{"compound": "AlC3Ti4", "space_group": "P63/mmc, No. 194", "method": "r²SCAN, with independent particles", "365 nm k value of the film": 2.53, "film refractive index at 365 nm": 2.74}
{"compound": "zinc-blende ZnPo", "method": "r²SCAN with the gap of HSE06, with independent particles", "365 nm k value of the film": 1.51, "film refractive index at 365 nm": 3.06}
{"compound": "Al6La3NaO10Si6Th4", "space_group": "R3m, No. 160", "method": "r²SCAN, with independent particles", "365 nm k value of the film": 2.09, "film refractive index at 365 nm": 3.18}